Calculated properties

Compound; Space group; System; Functional; Remark; Result
PrIrCl; R-3m; -; r²SCAN+rVV10; -; energy per unit area required to peel a layer from the bulk 15.75 meV Å⁻²
ZnCrF6; R-3; -; r²SCAN+U; -; magnetic moment per atom 0.25 μB per atom
Hf3MnAl3Ge2; P-62m; -; DFT (r2SCAN); -; "ω_p 2.40 eV; root-mean-square Fermi velocity 3.16 ×10⁵ m/s; figure of merit ρ_0λ 30.1 ×10⁻¹⁶ Ω m²; lowest free-carrier plasma energy 2.37 eV; max. plasma freq. 2.41 eV; product of resistivity and electron mean free path along the most favourable axis 26.9 ×10⁻¹⁶ Ω m²"
KPt2Se3; R-3m; -; r²SCAN+SOC; The undoped crystal's own electrons and holes change the coefficient by 10 μV/K or more up to 10¹⁹ per cm³ at 900 K, and the second set's often at heavier doping and lower temperature too. Those values, of which some even have their sign reversed, hang on the gap, and on giving electrons and holes the same relaxation time. r2SCAN usually makes a gap too narrow. HSE06 gives these bands a gap of 1.44 eV; "undoped Seebeck coefficient at 600 K in the density-of-states scattering model -754 uV/K; undoped Seebeck coefficient at 900 K in the density-of-states scattering model -522 uV/K"
Ca7Ag2Au2; Imm2; -; DFT (r2SCAN); -; "interband ε_2 at 0.5 eV 65; interband ε_2 at 0.75 eV 42; interband ε_2 at 1 eV 31; interband ε_2 at 1.25 eV 24; interband ε_2 at 1.5 eV 19; interband ε_2 at 2 eV 7.5"
Y2Bi2O; C2/m; -; r²SCAN+rVV10; -; bulk modulus K 58 GPa
KAgCr2O7; Pnma; -; DFT (r2SCAN); -; "band gap pressure coefficient -61.0 meV/GPa; calculated change in band gap per unit volumetric strain 1.73 eV; calculated change in the smallest direct energy gap per unit volumetric strain 1.50 eV; bulk modulus B 28.4 GPa"
ScMnC2; P63/mmc; double counting: fixed, bands: pbesol, kelvin: 600; PBEsol+DMFT at 600 K with a fixed double counting; -; magnetic-ion contribution to the states at the poorer edge of the DMFT gap (0 if there is no gap or a wide band sets it) 0.00 %
Sc4Mg3Sn; R-3m; -; DFT (r2SCAN); -; Fermi-level DOS including spin-orbit effects 0.68 per eV per atom
GaAl(BO3)2; R-3; -; DFT (r2SCAN); -; average ħω_LO 91 meV
HfFe6Ge6; P6/mmm; -; DFT (r2SCAN); -; enthalpy of formation -0.17 eV atom⁻¹
MgSiAsP; Cc; Mg monovacancy, at the chemical potential limit most favorable to the defect; r²SCAN with HSE06 band edges; further charges may be stable; "defect formation energy of the +2 charge state for E_F at the valence band edge 2.24 eV; defect formation energy of the 0 charge state for E_F at the valence band edge 2.84 eV; defect formation energy of the -1 charge state for E_F at the valence band edge 3.09 eV; defect formation energy of the -2 charge state for E_F at the valence band edge 4.08 eV"